{"compound": "Ni₂FeSe₄", "space_group": "#12", "method": "r²SCAN", "dω/dP of the highest-frequency phonon [cm-1/GPa]": 4.2, "Grüneisen constant of the highest-frequency vibration": 1.24, "min. Grüneisen γ (modes ≥ 50 cm-1)": -0.1, "K0 [GPa]": 67}
{"compound": "Ag₂Cd₃P₁₀", "space_group": "#160", "system": "Ge at the P position (Ge_P), under growth conditions most conducive to the defect, on the 3a site at (0, 0, 0.53)", "method": "r2SCAN with HSE06 band edges", "charge-state 0 formation energy (EF at the VB maximum) [eV]": 0.97, "charge-state -1 formation energy (EF at the VB maximum) [eV]": 1.53}
{"compound": "Ca2SiS4", "space_group": "Pnma", "system": "holes", "method": "r2SCAN+SOC", "Seebeck coefficient α for a doping density of 1e+18/cm³ at 900 K [μV/K]": 737, "Seebeck coefficient α for a doping density of 1e+19/cm³ at 900 K [μV/K]": 539, "Seebeck coefficient α for a doping density of 1e+20/cm³ at 900 K [μV/K]": 342, "Seebeck coefficient α for a doping density of 1e+21/cm³ at 900 K [μV/K]": 157}
{"compound": "Hg₃Mg₅S₇Se", "space_group": "#156", "method": "DFT-LDA", "remark": "doubtful: it includes the strain energy of another functional's geometry", "formation energy [eV per atom]": -1.01}